At the r²SCAN+rVV10 level, C12H12CuN2O2S [P-1, triclinic] shows a magnetic moment per formula unit of 0.00 μB.

According to optB86b-vdW, TlBr2 [Pnna, orthorhombic] has a magnetic moment per formula unit of 0.00 μB.

According to r²SCAN, Sc2Bi [P4/nmm, tetragonal] has a magnetic moment per formula unit of 0.47 μB.

According to r²SCAN+rVV10, K2OsO2(OH)4 [I4mm, tetragonal] has a magnetic moment per formula unit of 0.00 μB.

At the LDA level, Mn2O3 [R-3] (remark: other calculations of this phase find no net moment) shows a magnetic moment per formula unit of 8.00 μB.

According to r²SCAN, Sc2AlTi4Ge2N10 [P-3m1, trigonal] has a magnetic moment per formula unit of 0.00 μB.

At the HSE06 level, Pt7Co [Fm-3m] (remark: doubtful) shows a magnetic moment per formula unit of 4.98 μB.

At the r²SCAN+U level, MgMn3Mo4O16 [Cm, monoclinic] shows a magnetic moment per formula unit of 0.00 μB.

According to r²SCAN, kyanite (Al2SiO5) has a magnetic moment per formula unit of 0.00 μB.

At the r²SCAN level, orthorhombic Ba2SiO4 [Pnma] shows a magnetic moment per formula unit of 0.00 μB.

According to r²SCAN, Cu2CdGeSe3S [Cm, monoclinic] has a magnetic moment per formula unit of 0.00 μB.

At the r²SCAN+rVV10 level, CuFeCl4 [Cmcm, orthorhombic] shows a magnetic moment per formula unit of 0.00 μB.

At the vdW-DF-cx level, LiBe2H3I2 [P321, trigonal] shows a magnetic moment per formula unit of 0.00 μB.

At the r²SCAN level, Sr3CaB8O16 [P-1, triclinic] shows a magnetic moment per formula unit of 0.00 μB.

At the r²SCAN level, Ca3MnGa3Ge2 [P-62m, hexagonal] shows a magnetic moment per formula unit of 0.00 μB.

According to r²SCAN, Fe2PtAgNi4 [P4/mmm, tetragonal] (remark: another spin order may be lower) has a magnetic moment per formula unit of 9.87 μB.